Simulation summary

CoNiSi$_4$ (R$\bar{3}$m, rhombohedral); DFT-PBEsol; volume of the conventional unit cell (hexagonal axes, 18 atoms) 227.5 Å³
KNa$_2$PuBr$_6$ (R3, rhombohedral); r2SCAN+rVV10; unit cell volume (hexagonal axes, 30 atoms) 986.7 Å³; volume per atom 32.89 Å³
Ca$_3$Pt$_2$Zn (Pnma, orthorhombic); DFT (r2SCAN); unit cell volume 572.2 Å³; number of formula units Z 4
AgAs2K4Rb (R-3m); MACE-MPA-0 (machine-learned potential); unit cell volume (hexagonal axes, 24 atoms) 807.0 Å³
IrPd7Ge2Si6 (Pm); DFT-PBE; unit cell volume (Z = 1) 245.5 Å³
Tl$_2$PtBr$_4$Cl$_2$ (I4/mmm, tetragonal); DFT-PBEsol; cell volume V (Z = 2) 500.0 Å³
CrS (chromium(II) sulfide) (P6$_3$/mmc, hexagonal); DFT (LDA) (remark: not the ground state; doubtful: it relaxed to a cell whose proportions differ from the given one's by over 8%); unit cell volume 48.02 Å³; number of atoms in the cell 4
ZrSnPtSe$_6$ (Cm, monoclinic); r2SCAN+D3(BJ); unit cell volume 436.3 Å³; number of atoms in the cell 18
Ta$_4$GeC$_2$P (P$\bar{6}$m2, hexagonal); PET-OMAD-S (machine-learned potential); unit cell volume 108.8 Å³; number of formula units Z 1
Mg$_2$Ni$_3$Si Laves phase; SevenNet-l3i5 (machine-learned potential); unit cell volume (hexagonal axes) 238.3 Å³; number of formula units Z 3; volume per atom 13.24 Å³
matlockite-type BaFI (P4/nmm); PBEsol+D3(BJ); cell volume (Z = 2) 160.7 Å³
monoclinic potassium chlorate; r2SCAN+rVV10; cell volume 162.8 Å³; number of formula units Z 2
Ra3Sc2AmO9 (P-3m1); DFT (r2SCAN); conventional cell volume (15 atoms) 229.7 Å³
In$_4$AsSb$_3$ (P$\bar{4}$3m, cubic); DFT (r2SCAN); unit cell volume 267.9 Å³; number of formula units Z 1
TiPN$_3$ (Amm2, orthorhombic); DFT (LDA); unit cell volume (10 atoms) 126.0 Å³
MnFeAsO6 (P-421m); r2SCAN+U; conventional cell volume 172.6 Å³; number of atoms in the cell 18
Ti$_2$NbC (C2/m, monoclinic); DFT (r2SCAN); unit cell volume 114.3 Å³; number of atoms in the cell 8
ThFeB$_4$ (Pbam, orthorhombic); DFT (r2SCAN); volume of the unit cell (Z = 4) 256.8 Å³; volume per atom 10.70 Å³
KScSe$_2$ (R$\bar{3}$m, rhombohedral); DFT (r2SCAN); conventional cell volume (hexagonal axes) 313.3 Å³; number of atoms in the cell 12
Rb$_2$MnZr$_3$O$_2$F$_{12}$ (Imm2, orthorhombic); r2SCAN+U+rVV10; volume of the conventional unit cell (40 atoms) 590.0 Å³
Y2Cu2Ga (Cmmm); r2SCAN+rVV10; volume of the conventional unit cell (10 atoms) 196.0 Å³
CuFeP$_2$O$_7$ (P1, triclinic); r2SCAN+U; unit cell volume (11 atoms) 120.7 Å³
BaSrZr$_2$O$_6$ (P4/mmm, tetragonal); PET-OMat-S (machine-learned potential); unit cell volume 148.6 Å³; number of formula units Z 1; volume per atom 14.86 Å³
YHgIO$_6$ (P312, trigonal); r2SCAN+rVV10; volume of the unit cell 125.1 Å³; number of formula units Z 1
Mg$_3$HgO$_4$ (Cmmm, orthorhombic); DFT (r2SCAN); volume of the unit cell (16 atoms) 171.8 Å³
In$_3$GaSe$_3$S (Pm, monoclinic); r2SCAN+D3(BJ); conventional cell volume 440.6 Å³; number of atoms in the cell 16
HgMg$_2$S$_3$ (P3m1, trigonal); DFT (LDA); unit cell volume (6 atoms) 136.6 Å³
AgInTeSe (I2$_1$2$_1$2$_1$, orthorhombic); SOGGA; volume of the unit cell (16 atoms) 474.9 Å³; volume per atom 29.68 Å³
Ag2TeO4 (Fddd); DFT (r2SCAN) (remark: doubtful: it relaxed to a cell whose proportions differ from the given one's by over 8%); unit-cell volume 861.2 Å³; number of formula units Z 8
Tl$_4$S$_5$Te (I4/m, tetragonal); DFT (r2SCAN); volume of the unit cell (20 atoms) 510.6 Å³; volume per atom 25.53 Å³
SnO$_2$ (tin dioxide) (Fd$\bar{3}$m, cubic); PET-OMat-S (machine-learned potential); unit-cell volume 706.5 Å³; number of formula units Z 8; volume per atom 29.44 Å³
B$_3$AlN$_2$As$_2$ (Cm, monoclinic); DFT (r2SCAN); unit cell volume (Z = 2) 175.8 Å³